Within r²SCAN+rVV10, monoclinic ThSe2Cl2 (space group C2/m, no. 12) is found to have a net moment of 0.00 μB per formula unit.
Within r²SCAN, rhombohedral Sc-Hf-Al compound Sc4HfAl2 (space group R-3m, no. 166) is found to have a net moment of 0.00 μB per formula unit.
Within r²SCAN, rhombohedral thulium iron oxide TmFe2O4 (space group R-3m, no. 166) (remark: 4f moments left out; the magnetic order is undecided) is found to have a net moment of 0.00 μB per formula unit.
Within r²SCAN+rVV10, monoclinic Cs2SiSe4 (space group C2/m, no. 12) is found to have a net moment of 0.00 μB per formula unit.
Within PBEsol, hexagonal calcium magnesium silicide CaMg2Si3 (space group P6/mmm, no. 191) is found to have a net moment of 0.00 μB per formula unit.
Na2LiAu (space group Cmme) was studied in r²SCAN, where its net moment equals 0.00 μB per formula unit.
Within r²SCAN, orthorhombic aluminum germanide Al2Ge (space group Immm, no. 71) is found to have a net moment of 0.00 μB per formula unit.
tetragonal copper titanium telluride Cu4TiTe4 (space group I-42m, no. 121) was studied in r²SCAN+rVV10, where its net moment equals 0.00 μB per formula unit.
Within r²SCAN, triclinic strontium copper palladium fluoride Sr7CuPd8F48 (space group P1, no. 1) (remark: the magnetic order is undecided) is found to have a net moment of 1.00 μB per formula unit.
trigonal MoRbSO6 (space group P312, no. 149) was studied in HSE06 (remark: another spin order may be lower), where its net moment equals 1.00 μB per formula unit.
monoclinic SnIn2Sc4ZnS12 (space group P21, no. 4) was studied in r²SCAN, where its net moment equals 0.00 μB per formula unit.
Within r²SCAN, Ti3P-type Ta3Ge is found to have a net moment of 0.00 μB per formula unit.
Within LDA, tetragonal MnAs2O4 (space group P42/mbc, no. 135) (remark: not the ground state) is found to have a net moment of 5.00 μB per formula unit.
Within r²SCAN+U, hexagonal VIn6Fe3Zn2O18 (space group P-62m, no. 189) is found to have a net moment of 0.00 μB per formula unit.
VCr3N4 (space group Pmmm) was studied in PBE (remark: not the ground state; doubtful), where its net moment equals 6.69 μB per formula unit.
orthorhombic TlIBr (space group Pnna, no. 52) was studied in r²SCAN+rVV10, where its net moment equals 0.00 μB per formula unit.